Computed values

With DFT-r2SCAN, we obtain for tetragonal MgZrCoRh [P4̄2m, #111] a calculated band gap of 0.00 eV. Calculations on La2PtCuGe4 [Amm2] with DFT-r2SCAN yield a states at Fermi level with spin-orbit coupling of 0.32 per eV per atom.